Compound & Symmetry & Method & Remark & Magnetic moment [μB per formula unit] \\
\hline
Co4NiRu5 & P4/mmm & PBEsol & doubtful; another spin order may be lower & 6.21 \\
Cu2Sr & Imma & r2SCAN & - & 0.00 \\
Ga4N5Y & R3m & r2SCAN & - & 0.00 \\
Fe2PtNi9 & P4/mmm & WC & another spin order may be lower & 11.64 \\